First-principles data

[DFT (r2SCAN)] trigonal Cu₁₈MnP₁₈Sr₁₇ (P3m1, #156): cell volume V = 1109 Å³, number of formula units Z = 1
[DFT (r2SCAN)] RbCa2Mo2ReO12 (P2/c): cell volume V = 1046 Å³, number of formula units Z = 4